Compound, Space group, Method, Result
SrPbZr2O6, No. 99, PBE, volume of the unit cell 148.2 Å³; number of formula units Z 1; volume per atom 14.82 Å³
Ag6SbPSe6, R3, r2SCAN, "volume of the unit cell (hexagonal axes, 42 atoms) 1026 Å³; volume per atom 24.42 Å³"
Ba2InSbO6, No. 123, SevenNet-l3i5 (machine-learned potential), volume of the unit cell 150.3 Å³; number of atoms in the cell 10; volume per atom 15.03 Å³
Au, P4132, r2SCAN+rVV10, volume of the unit cell 355.2 Å³; number of atoms in the cell 20
MgTl2P2, No. 194, AM05, volume of the unit cell (10 atoms) 244.3 Å³; volume per atom 24.43 Å³
Ga2SiSe, No. 122, LDA, volume of the unit cell (Z = 4) 361.8 Å³
cubic platinum dibismuthide, -, PBEsol, volume of the unit cell (Z = 4) 303.9 Å³
Rh6Pt3Sn, No. 166, r2SCAN, volume of the unit cell (hexagonal axes) 887.4 Å³; number of formula units Z 6; volume per atom 14.79 Å³
CaCoPoO5, No. 15, r2SCAN+U, volume of the unit cell 449.0 Å³; number of formula units Z 4
LiCa7Cu8O16, No. 8, HSE06, volume of the unit cell (64 atoms) 748.8 Å³
ScHI2, No. 160, rVV10, volume of the unit cell (hexagonal axes) 290.9 Å³; number of formula units Z 3
PdSeS, No. 19, r2SCAN, volume of the unit cell (12 atoms) 259.3 Å³; volume per atom 21.61 Å³
Ba2CaCuGa2F14, No. 15, r2SCAN+U, volume of the unit cell 1074 Å³; number of formula units Z 4
Sr3PtGa3Ge2, No. 189, MACE-MPA-0 (machine-learned potential), volume of the unit cell (Z = 1) 213.2 Å³; volume per atom 23.69 Å³
Sr2Cd(PO4)2, No. 146, r2SCAN, "volume of the unit cell (hexagonal axes, 39 atoms) 480.5 Å³"
SrMnSi2, No. 139, MACE-MPA-0 (machine-learned potential), volume of the unit cell (16 atoms) 332.1 Å³; volume per atom 20.76 Å³
NiScSe, No. 143, r2SCAN+rVV10, volume of the unit cell (63 atoms) 1123 Å³
NiRh2, No. 129, r2SCAN, volume of the unit cell 76.80 Å³; number of atoms in the cell 6; volume per atom 12.80 Å³
ordered GaP0.5As0.5, No. 115, r2SCAN, volume of the unit cell (8 atoms) 171.7 Å³
hexagonal YH3O3, -, LDA, volume of the unit cell (Z = 2) 111.5 Å³; volume per atom 7.966 Å³
LiAg7, No. 225, MACE-MPA-0 (machine-learned potential), volume of the unit cell (Z = 4) 567.4 Å³
MnFeCoAl2B2, No. 10, r2SCAN, volume of the unit cell 137.6 Å³; number of atoms in the cell 14
BaCuScS3, Cmcm, r2SCAN+rVV10, volume of the unit cell 505.4 Å³; number of formula units Z 4; volume per atom 21.06 Å³
La2AlSi, Amm2, PET-OMat-S (machine-learned potential), volume of the unit cell (Z = 4) 437.3 Å³